Simulation summary

tetragonal LaRuGe (lanthanum ruthenium germanide) (P4/nmm, #129) by r2SCAN → lattice vibrational free energy at 50 K 26 meV per atom, lattice vibrational free energy at 100 K 21 meV per atom, lattice vibrational free energy at 200 K -1 meV per atom, lattice vibrational free energy at 298 K -34 meV per atom, lattice vibrational free energy at 600 K -179 meV per atom, lattice vibrational free energy at 1000 K -432 meV per atom
rhombohedral Y3RhO6 (yttrium rhodium oxide) (R-3, #148) by r2SCAN → lattice vibrational free energy at 50 K 62 meV per atom, lattice vibrational free energy at 100 K 61 meV per atom, lattice vibrational free energy at 200 K 52 meV per atom, lattice vibrational free energy at 298 K 36 meV per atom, lattice vibrational free energy at 600 K -51 meV per atom, lattice vibrational free energy at 1000 K -222 meV per atom
trigonal BaGaGeH (P3m1, #156) by r2SCAN → lattice vibrational free energy at 50 K 64 meV per atom, lattice vibrational free energy at 100 K 60 meV per atom, lattice vibrational free energy at 200 K 41 meV per atom, lattice vibrational free energy at 298 K 14 meV per atom, lattice vibrational free energy at 600 K -105 meV per atom, lattice vibrational free energy at 1000 K -318 meV per atom
tetragonal SrZnAsF (P4/nmm, #129) by r2SCAN → lattice vibrational free energy at 50 K 30 meV per atom, lattice vibrational free energy at 100 K 26 meV per atom, lattice vibrational free energy at 200 K 7 meV per atom, lattice vibrational free energy at 298 K -24 meV per atom, lattice vibrational free energy at 600 K -159 meV per atom, lattice vibrational free energy at 1000 K -399 meV per atom